Calculated properties

When Si: silicon with 1 B, 1 P and 1 H added, and 1 Si removed, in charge state +1, structure 575b39 is calculated with DFT (r2SCAN), the energy relative to the starting structure is -1.61 eV.
When HfO2: polar orthorhombic HfO2 with 1 La and 2 O added, and 1 Hf removed, in charge state −1, structure 3b1dab is calculated with DFT (r2SCAN), the energy relative to the starting structure is -0.28 eV.